Simulation summary

formula; symmetry; system; method; remark; result
CoMnSe₂; P-4m2; -; r²SCAN+rVV10; -; "elastic stiffness C11 54.6 GPa; elastic stiffness C12 17.6 GPa; elastic stiffness C13 15.6 GPa; elastic stiffness C33 23.5 GPa; elastic stiffness C44 13.2 GPa; elastic stiffness C66 26.5 GPa"
Mg₂Co₃MnS₈; R-3m; -; r2SCAN meta-GGA; -; N(EF) 0.22 per eV per atom
ScNbNi2Sn2; R3m; at 600 K; r2SCAN meta-GGA; -; "median mean free path of heat-carrying phonons 28 nm; median group velocity of heat-carrying phonons 2.9 km s⁻¹; τ_median of heat-conducting phonons 8.8 ps"
Li3Tl3PdO8; R-3m; -; r2SCAN meta-GGA; -; "in-plane (ab) hole effective mass 2.6 m0; c-axis hole effective mass 2.2 m0"
Ba3SrNb2O9; P-3m1; +1.2% biaxial strain in the (0001) plane; DFT (PBEsol); -; "strain energy per atom 2.541 meV/atom; average in-plane stress (tensile positive) 2.155 GPa"
CaZrGe₂O₇; C2; electrons in the conduction band; HSE06+SOC; -; "highest power factor normalised by the relaxation time at room temperature 2.9 ×10¹⁰ W/(m K² s); highest power factor normalised by the relaxation time at 600 K 7.7 ×10¹⁰ W/(m K² s); highest power factor normalised by the relaxation time at 900 K 13 ×10¹⁰ W/(m K² s)"
Yb₂CuGe₆; Amm2; -; r2SCAN meta-GGA; -; "interband ε2 at 3 eV 15; interband ε2 at 5 eV 8.4"
Sm2B4O9; P-1; -; r2SCAN meta-GGA; 4f levels left out; "formation energy relative to the convex hull 4 meV/atom; density 5.63 g/cm3"
CaSi on GaSb(001); -; -; r2SCAN meta-GGA; -; γ_int -0.245 J/m2
Cu2SnCl6; R-3; -; r²SCAN+rVV10; -; conduction-band effective mass 0.50 m0
BiSe2; C2/m; holes; r²SCAN+SOC; The undoped crystal's own electrons and holes change the coefficient by 10 μV/K or more up to 10¹⁹ per cm³ at 600 K and up to 10²⁰ at 900 K, and the second set's often at heavier doping and lower temperature too. Those values, of which some even have their sign reversed, hang on the gap, and on giving electrons and holes the same relaxation time. r2SCAN usually makes a gap too narrow. HSE06 gives these bands a gap of 0.45 eV; "highest power factor normalised by the relaxation time at room temperature 20 ×10¹⁰ W/(m K² s); highest power factor normalised by the relaxation time at 600 K 43 ×10¹⁰ W/(m K² s); highest power factor normalised by the relaxation time at 900 K 66 ×10¹⁰ W/(m K² s)"
L12 MnZn₃(110) surface; Pm-3m; half a layer of MnZn termination above 2 Zn; r2SCAN meta-GGA; -; specific surface energy 1.38 J/m2
YSc₂ZrN₄; R3m; -; r2SCAN meta-GGA; -; "occupation n_4d per Y atom 1.6; yttrium 4d band centre (filled states only, Fermi level at zero) -3.82 eV; occupation n_3d per Sc atom 1.4; scandium 3d band centre (filled states only, Fermi level at zero) -3.69 eV; occupation n_4d per Zr atom 2.3; zirconium 4d band centre (filled states only, Fermi level at zero) -4.38 eV"
amorphous Lu2O3; -; -; r²SCAN+rVV10; a learned potential made the glass; "optical relative permittivity ε_opt 3.94; static dielectric constant (electronic + ionic) 16.0"
tantalum trisulfide (TaS₃); P2₁/m; T = 300 K; r²SCAN+rVV10; -; "κ_lat (a axis) 3.1 W/(m K); lattice thermal conductivity along the b axis 13 W/(m K); c-axis phonon thermal conductivity kph 2.9 W/(m K)"
TaTi₂Se₄Te₂; P3m1; -; r²SCAN+D3(BJ); -; volume per atom 24.5 Å3/atom
yavapaiite (potassium iron(III) sulfate); -; -; r²SCAN+U; -; conduction-band effective mass 36.00 m0
WB4; P63/mmc; -; r²SCAN0; -; "isotropic modulus of rigidity 241 GPa; E (polycrystalline average) 578 GPa; orientation-averaged Poisson's ratio 0.201; elastic stiffness c11 604 GPa; elastic stiffness c12 140 GPa; elastic stiffness c13 101 GPa"
Sc₃Ru; Cmcm; -; r2SCAN meta-GGA; -; "optical absorption per unit volume of a small spherical particle in water between 400 and 700 nm 14 μm²/μm³; optical absorption per unit volume of a small spherical particle in water between 700 and 1350 nm 5.0 μm²/μm³"
ZnCr₂(SeO₃)₄; Pc; -; r²SCAN+U; -; "density-of-states mass of conduction electrons 0.88 m0; effective DOS Nc (T = 300 K) 2.1e+19 cm^-3; energy distance to the next-lowest conduction band with the same spin orientation 0.11 eV; separation between the spin-up and spin-down conduction band minima 0.79 eV; hole effective mass 7.1 m0; mh* (DOS) 4.8 m0"
VSn₂S₆; R-3; 2D slab, number of layers: 1; BEEF-vdW; doubtful: the cells may differ in a second way, such as a distortion that only some of them made, so their differences needn't come from the stated change; cleavage energy 0.21 J/m2
V₆Mo₅Pt; Immm; -; r2SCAN meta-GGA; -; "real dielectric function ε1(633 nm) -5.8; imaginary relative permittivity (2nk) at 633 nm 30"
KYW2O8; C2/c; electrons; r²SCAN+SOC; -; "highest power factor normalised by the relaxation time at room temperature 11 ×10¹⁰ W/(m K² s); highest power factor normalised by the relaxation time at 600 K 18 ×10¹⁰ W/(m K² s); highest power factor normalised by the relaxation time at 900 K 20 ×10¹⁰ W/(m K² s)"
MoMn₂Co; Fm-3m; -; r2SCAN meta-GGA; -; "interband ε2 at 3 eV 32; interband ε2 at 5 eV 9.8"
KSr₂Hg₂V₃O₁₂(001) surface; I4₁/acd; -; r2SCAN meta-GGA; -; specific surface energy 0.59 J/m2
BeZnSi₂P₄; I-4; small hole polaron; r2SCAN meta-GGA; no self-trapped carrier was found; self-trapping energy EST 0.00 eV
Mn₂Pd₉Ga; P4/mmm; -; r2SCAN meta-GGA; -; "magnetization 0.65 T; spin polarization at the Fermi level -30 %"
RaGaAtO₆; P312; -; r2SCAN meta-GGA; -; "principal component of the electric field gradient at the astatine site 3.50 ×10²¹ V/m²; EFG asymmetry (At) 0.00; principal component of the electric field gradient at the oxygen site 13.6 ×10²¹ V/m²; EFG asymmetry (O) 0.37; magnitude of the O quadrupole coupling constant 8.42 MHz; max. NQR freq. (O) 2.46 MHz"
CaPtSi; Pnma; (001) surface, ending in Ca over Pt; r2SCAN meta-GGA; -; outward displacement of the outermost Ca atoms relative to the slab centre -0.13 Å
SrNiGa3; Cmcm; -; r2SCAN meta-GGA; -; "magnitude of the Ni quadrupole coupling constant 7.11 MHz; max. NQR freq. (Ni) 3.57 MHz"
Sr₃BiO₃Cl₃; Pnma; T = 300 K; r2SCAN meta-GGA; -; "third-order force as a percentage of the second-order force for classical thermal displacements 18; 4ph percentage of the scattering rate of heat-carrying modes 10; percentage contribution of tunneling to thermal conductivity 23"
RbScS₂; R-3m; -; r2SCAN meta-GGA; -; "wavenumber of the most intense infrared band 210 cm⁻¹; intensity of the strongest infrared line 1734 km/mol; total infrared absorption intensity 2035 km/mol; highest infrared-active longitudinal optical mode frequency 369 cm⁻¹"